Q: What does r²SCAN give for the GaAs(001)–ScSi interface?
A: The interfacial energy is 0.159 J/m^2.

Task: estimate the r2SCAN+rVV10 shifted to the HSE06 gap result for triclinic C6H15Cl2N in P-1.
Answer: n (λ = 589 nm, E at 11° to b) 1.59, n (λ = 589 nm, E at 26° to a) 1.60 and index of refraction at 589 nm for light polarized 45° from the c-axis 1.65